formula & symmetry & system & method & remark & strain normal to the (001) plane [%] \\
\hline
CuInGeS$_{4}$ & I$\bar{4}$ & -1.2% biaxial strain in the (001) plane & PBE & - & 1.360 \\
TiSb$_{2}$ & I4/mcm & +1.5% biaxial strain in the (001) plane & PBEsol & - & -1.218 \\
Au3Cu4 & Imm2 & -1% biaxial strain in the (001) plane & PBEsol & doubtful & 1.627 \\